DFT results

When a WC (10-10) [P-6m2]/Ag3PS4 (010) [Pmn2_1] stack, lattice match 2 is calculated with r2SCAN+rVV10, the smallest cross-interface atomic separation is 1.78 Å and the potential step due to the interface dipole is 0.457 eV. We ran r2SCAN+rVV10 on Na3La2NpSe6 (space group C2/m) and found that its enthalpy of formation is -1.92 eV atom⁻¹. We ran GFN1-xTB (tight binding) on W4NiGaS8 (space group F-43m) (remark: doubtful: the average over energy may be far from the value at the Fermi level itself, and can even change the other way) and found that its density of states N(E) averaged over approximately EF ± 0.4 eV is 0.562 states/eV per atom. When Sc2InN (space group P6_3/mmc) is calculated with r²SCAN, the energy below which phonons contribute half of the electrical resistivity at 77 K is 12 meV. We ran r2SCAN+U on Mn2ZrNbO8 (space group Cmmm) and found that its visible transmittance T_vis at a film thickness of 10 nm is 73 %, its hyperbolic bandwidth is 1.18 eV and its average imaginary part of the interband relative permittivity (800–2500 nm) is 0.06. When Sc6CN2 (space group C2/m) is calculated with HISS, the density of states N(E) averaged over approximately EF ± 0.2 eV is 0.461 states/eV per atom. When barium hydride iodide (space group P4/nmm) is calculated with r2SCAN+rVV10, the shear modulus G is 17.8 GPa, the Young's modulus is 44.4 GPa, the Poisson coefficient is 0.25, the D_calc is 5.16 g/cc, the bulk modulus B is 28.8 GPa and the universal anisotropy is 0.52. In experiments on it, the density is 4.8 g/cm³ (PbClF type, 298 K). When a substitutional Hg impurity at the Ga site (Hg(Ga)) (4-fold site) in Ca2TaIr4Ga3 (space group C222) (1 in every 9 substituted) is calculated with r²SCAN, the density of states N(E) averaged over approximately EF ± 0.4 eV is 0.474 states/eV per atom. When ZnWO4 (space group P2/c) is calculated with G0W0@r2SCAN, before the exciton, the calculated Eg (G0W0, no excitonic correction) is 4.59 eV. We ran r2SCAN+rVV10 on the La2NiBi (101) surface (space group Pnma) (Bi-terminated, with La beneath) and found that its E_surf is 0.93 J m-2. We ran PBEsol+DMFT on NiAu2In2 (space group P-3m1) and found that its largest local d moment surviving at long times in the paramagnet is 0.487 Bohr magnetons, its maximum equal-time d-shell moment is 1.010 Bohr magnetons and its mass enhancement factor is 2.176. When Li2CaMnCl6 (space group R3) is calculated with r2SCAN+U, the me* in the ab plane is 10 m_e and the me* along c is 27 m_e. We ran PET-OMat-S (machine-learned potential) on Ti6O (space group P-31m) (+2.4% uniaxial strain along [0001]) and found that its lowest q = 0 optical phonon frequency ν_opt (minus sign if imaginary) is 145.2 cm-1. We ran r2SCAN+rVV10 on a Pd (100) [Fm-3m]/AgLaOS (102) [P4/nmm] stack and found that its smallest cross-interface atomic separation is 2.07 Å and its potential step due to the interface dipole is 1.00 eV. When Pd4Sb (space group Cmmm) is calculated with r²SCAN, the real part of the dielectric constant at a wavelength of 633 nm is -5.0 and the imaginary part of the dielectric function at 633 nm is 16. We ran r2SCAN+rVV10 on In2Sn2Bi (space group P-3m1) and found that its volume-normalised absorption cross-section of a small spherical particle in water over 400–700 nm is 4.4 μm²/μm³ and its volume-normalised absorption cross-section of a small spherical particle in water over 700–1350 nm is 1.3 μm²/μm³. When a substitutional Zr impurity at the Lu site (Zr(Lu)) in M-type lutetium tantalate (space group C2/c) is calculated with r2SCAN with HSE06 band edges, the ZPL energy for hole capture by the 0 charge state is 4.72 eV, the relaxation energy for hole capture in charge state 0 is 0.90 eV, the ⟨ħω⟩ (h⁺ capture, initial q = 0) is 77 meV, the HR factor S, lower limit (h⁺ capture, charge state 0) is 11.6, the classical activation energy for non-radiative capture of a hole by the defect with charge 0 is 4.06 eV and the PL peak position for radiative hole capture by the 0 charge state is 3.82 eV. We ran r²SCAN on the europium orthosilicate (011) surface (space group P2_1/c) and found that its E_surf is 0.77 J m-2. We ran r2SCAN+D4 on ordered WSe0.5S1.5 (space group P-6m2) and found that its average volume per atom is 18.8 Å3/atom. We ran r2SCAN and r2SCAN+rVV10 on BaTbAgTe3 (space group Cmcm) and found that its highest polar LO phonon frequency is 157 cm-1. We ran r²SCAN on AgHfGeO5 (space group C2/c) and found that its average QTAIM atomic volume of Ag is 17.0 Å^3, its average QTAIM atomic volume of Hf is 9.8 Å^3, its average QTAIM atomic volume of Ge is 7.7 Å^3 and its average QTAIM atomic volume of O is 14.0 Å^3. When the N–vacancy complex (N(O)–V(O)) in monoclinic hafnium oxide is calculated with HSE, the acceptor level (-1/0) above Ev is 4.42 eV, the acceptor level (-1/0) below Ec is 1.27 eV, the double acceptor level (-2/-1) above Ev is 5.59 eV and the double acceptor level (-2/-1) below Ec is 0.10 eV. We ran r²SCAN on NbAl3 in contact with AlGaN2 (0001) and found that its interface energy is 1.30 J m-2. When PmTmCl3 (space group C2/m) is calculated with r2SCAN+rVV10 (remark: 4f levels left out), the calculated energy gap is 0.75 eV.